Computed values

| Compound | Space group | Method | Result |
|---|---|---|---|
| Ta₄SiC₂P | P6̄m2 | r²SCAN | unscreened plasma energy of free electrons 4.24 eV; least unscreened plasma energy over polarisations 4.19 eV; lowest plasmon 22.05 eV; sunlight absorbed by an opaque piece 43 %; daylight through a 10 nm film 20 %; width of hyperbolic range 0.00 eV |
| Ca₅Pd₄Au | P4/mmm | r²SCAN | unscreened plasma energy of free electrons 4.69 eV; least unscreened plasma energy over polarisations 4.36 eV; lowest plasmon 10.01 eV; plasmonic quality −ε1/ε2 at 633 nm 1.5; sunlight absorbed by an opaque piece 31 %; daylight through a 10 nm film 49 % |
| LaAu3Al2 | Cmcm | r²SCAN | unscreened plasma energy of free electrons 3.45 eV; least unscreened plasma energy over polarisations 3.08 eV; lowest plasmon 11.16 eV; sunlight absorbed by an opaque piece 43 %; daylight through a 10 nm film 24 %; width of hyperbolic range 0.00 eV |
| LaPt₂ZnGa | I4̄m2 | r²SCAN | unscreened plasma energy of free electrons 5.40 eV; least unscreened plasma energy over polarisations 4.33 eV; lowest plasmon 13.19 eV; plasmonic quality −ε1/ε2 at 633 nm 0.88; sunlight absorbed by an opaque piece 36 %; daylight through a 10 nm film 46 % |
| Ca₂Pt₃AuSn₄ | P4̄m2 | r²SCAN | unscreened plasma energy of free electrons 4.84 eV; least unscreened plasma energy over polarisations 3.03 eV; lowest plasmon 12.24 eV; plasmonic quality −ε1/ε2 at 633 nm 0.58; sunlight absorbed by an opaque piece 35 %; daylight through a 10 nm film 34 % |
| SrIr₃Cu₂ | P6/mmm | r²SCAN | unscreened plasma energy of free electrons 3.39 eV; least unscreened plasma energy over polarisations 2.17 eV; lowest plasmon 13.55 eV; plasmonic quality −ε1/ε2 at 633 nm 0.36; sunlight absorbed by an opaque piece 33 %; daylight through a 10 nm film 18 % |
| Mg₆Ag₅Zn | P2/m | r²SCAN | unscreened plasma energy of free electrons 7.68 eV; least unscreened plasma energy over polarisations 7.49 eV; lowest plasmon 8.67 eV; plasmonic quality −ε1/ε2 at 633 nm 1.0; sunlight absorbed by an opaque piece 18 %; daylight through a 10 nm film 19 % |
| Hf₄GaSb | P4/mcc | r²SCAN | unscreened plasma energy of free electrons 3.27 eV; least unscreened plasma energy over polarisations 2.45 eV; lowest plasmon 16.47 eV; sunlight absorbed by an opaque piece 47 %; daylight through a 10 nm film 26 %; width of hyperbolic range 0.00 eV |
| IrIn₆Bi₂ | Amm2 | r²SCAN+rVV10 | unscreened plasma energy of free electrons 4.37 eV; least unscreened plasma energy over polarisations 2.94 eV; lowest plasmon 12.53 eV; plasmonic quality −ε1/ε2 at 633 nm 0.41; sunlight absorbed by an opaque piece 31 %; daylight through a 10 nm film 14 % |
| BaCa₂Ag₄ | Immm | r²SCAN | unscreened plasma energy of free electrons 3.85 eV; least unscreened plasma energy over polarisations 3.52 eV; lowest plasmon 8.02 eV; plasmonic quality −ε1/ε2 at 633 nm 1.1; sunlight absorbed by an opaque piece 32 %; daylight through a 10 nm film 43 % |
| ScHf₂Te₄ | C2/m | r²SCAN+rVV10 | unscreened plasma energy of free electrons 2.43 eV; least unscreened plasma energy over polarisations 1.44 eV; lowest plasmon 17.71 eV; sunlight absorbed by an opaque piece 63 %; daylight through a 10 nm film 47 %; width of hyperbolic range 0.00 eV |
| Sc₅CoAu₂ | Pbam | r²SCAN | unscreened plasma energy of free electrons 2.20 eV; least unscreened plasma energy over polarisations 1.61 eV; lowest plasmon 12.69 eV; sunlight absorbed by an opaque piece 46 %; daylight through a 10 nm film 27 %; width of hyperbolic range 0.00 eV |
| Yb₃AuIn₃Ge₂ | P6̄2m | r²SCAN | unscreened plasma energy of free electrons 2.17 eV; least unscreened plasma energy over polarisations 2.02 eV; lowest plasmon 12.99 eV; sunlight absorbed by an opaque piece 44 %; daylight through a 10 nm film 17 %; width of hyperbolic range 0.00 eV |
| Sr2Pd3P3 | Immm | r²SCAN | unscreened plasma energy of free electrons 3.14 eV; least unscreened plasma energy over polarisations 2.02 eV; lowest plasmon 14.82 eV; sunlight absorbed by an opaque piece 55 %; daylight through a 10 nm film 44 %; width of hyperbolic range 0.00 eV |
| La₂GeSi₂ | C2/m | r²SCAN | unscreened plasma energy of free electrons 2.57 eV; least unscreened plasma energy over polarisations 2.35 eV; lowest plasmon 13.66 eV; plasmonic quality −ε1/ε2 at 633 nm 0.13; sunlight absorbed by an opaque piece 44 %; daylight through a 10 nm film 28 % |
| Pd₆Sn₂Ge | P6̄2m | r²SCAN | unscreened plasma energy of free electrons 4.87 eV; least unscreened plasma energy over polarisations 4.54 eV; lowest plasmon 14.12 eV; sunlight absorbed by an opaque piece 42 %; daylight through a 10 nm film 18 %; width of hyperbolic range 0.00 eV |
| MgNi2Al | Fm-3m | r²SCAN | unscreened plasma energy of free electrons 6.98 eV; lowest plasmon 16.00 eV; plasmonic quality −ε1/ε2 at 633 nm 0.33; sunlight absorbed by an opaque piece 37 %; daylight through a 10 nm film 41 %; mean interband ε2 from 800 to 2500 nm 7.5 |
| HoAu | Pm3̄m | r²SCAN | unscreened plasma energy of free electrons 5.69 eV; lowest plasmon 11.61 eV; plasmonic quality −ε1/ε2 at 633 nm 0.96; sunlight absorbed by an opaque piece 36 %; daylight through a 10 nm film 54 %; mean interband ε2 from 800 to 2500 nm 30 |
| Nb2RhTe4 | C2/m | r²SCAN | unscreened plasma energy of free electrons 2.44 eV; least unscreened plasma energy over polarisations 2.36 eV; lowest plasmon 19.11 eV; sunlight absorbed by an opaque piece 53 %; daylight through a 10 nm film 28 %; width of hyperbolic range 0.00 eV |
| FeCo7 | Fmmm | r²SCAN | unscreened plasma energy of free electrons 7.00 eV; least unscreened plasma energy over polarisations 6.85 eV; lowest plasmon 12.07 eV; plasmonic quality −ε1/ε2 at 633 nm 0.42; sunlight absorbed by an opaque piece 31 %; daylight through a 10 nm film 22 % |
| Y₆NS₅ | C2/m | r²SCAN | unscreened plasma energy of free electrons 4.25 eV; least unscreened plasma energy over polarisations 3.64 eV; lowest plasmon 2.71 eV; width of clear window above plasmon 0.00 eV; plasmonic quality −ε1/ε2 at 633 nm 1.8; sunlight absorbed by an opaque piece 35 % |
| Ca₅AgSn₄ | P4/mmm | r²SCAN | unscreened plasma energy of free electrons 5.40 eV; least unscreened plasma energy over polarisations 1.90 eV; lowest plasmon 11.77 eV; plasmonic quality −ε1/ε2 at 633 nm 0.90; sunlight absorbed by an opaque piece 34 %; daylight through a 10 nm film 45 % |
| Cu₂AlGeS₄ | I4̄2m | r²SCAN | unscreened plasma energy of free electrons 2.36 eV; least unscreened plasma energy over polarisations 0.92 eV; lowest plasmon 18.78 eV; interband onset 0.86 eV; sunlight absorbed by an opaque piece 74 %; daylight through a 10 nm film 63 % |
| K₆Au₂HgO | C2/m | r²SCAN | unscreened plasma energy of free electrons 1.91 eV; least unscreened plasma energy over polarisations 1.56 eV; sunlight absorbed by an opaque piece 70 %; daylight through a 10 nm film 64 %; width of hyperbolic range 0.53 eV; mean interband ε2 from 800 to 2500 nm 8.4 |
| Hf₂V₃Ni | R3̄m | r²SCAN | unscreened plasma energy of free electrons 3.26 eV; least unscreened plasma energy over polarisations 2.78 eV; lowest plasmon 19.70 eV; plasmonic quality −ε1/ε2 at 633 nm 0.31; sunlight absorbed by an opaque piece 36 %; daylight through a 10 nm film 21 % |
| CaNiSn2 | P21/m | r²SCAN | unscreened plasma energy of free electrons 4.66 eV; least unscreened plasma energy over polarisations 4.34 eV; lowest plasmon 13.60 eV; sunlight absorbed by an opaque piece 46 %; daylight through a 10 nm film 34 %; width of hyperbolic range 0.00 eV |
| Sc₂Hf₆Zr | C2/m | r²SCAN | unscreened plasma energy of free electrons 2.92 eV; least unscreened plasma energy over polarisations 2.60 eV; lowest plasmon 15.85 eV; plasmonic quality −ε1/ε2 at 633 nm 0.08; sunlight absorbed by an opaque piece 41 %; daylight through a 10 nm film 24 % |
| Y₅ScZn₆ | Cmmm | r²SCAN | unscreened plasma energy of free electrons 3.78 eV; least unscreened plasma energy over polarisations 3.44 eV; lowest plasmon 12.82 eV; sunlight absorbed by an opaque piece 48 %; daylight through a 10 nm film 27 %; width of hyperbolic range 0.00 eV |
| Hf₂Zr₇ | P6̄2m | r²SCAN | unscreened plasma energy of free electrons 2.90 eV; least unscreened plasma energy over polarisations 2.79 eV; lowest plasmon 16.38 eV; plasmonic quality −ε1/ε2 at 633 nm 0.02; sunlight absorbed by an opaque piece 38 %; daylight through a 10 nm film 17 % |
| HfZr₂Cu₄Si₄ | Immm | r²SCAN | unscreened plasma energy of free electrons 3.51 eV; least unscreened plasma energy over polarisations 3.12 eV; lowest plasmon 17.63 eV; sunlight absorbed by an opaque piece 48 %; daylight through a 10 nm film 20 %; width of hyperbolic range 0.00 eV |
| Ca₄AgSn₃ | P4/mmm | r²SCAN | unscreened plasma energy of free electrons 4.33 eV; lowest plasmon 11.74 eV; plasmonic quality −ε1/ε2 at 633 nm 0.42; sunlight absorbed by an opaque piece 36 %; daylight through a 10 nm film 33 %; width of hyperbolic range 0.00 eV |
| MgHfZr2N | P4/mmm | r²SCAN | unscreened plasma energy of free electrons 3.74 eV; least unscreened plasma energy over polarisations 3.54 eV; lowest plasmon 16.13 eV; sunlight absorbed by an opaque piece 47 %; daylight through a 10 nm film 25 %; width of hyperbolic range 0.00 eV |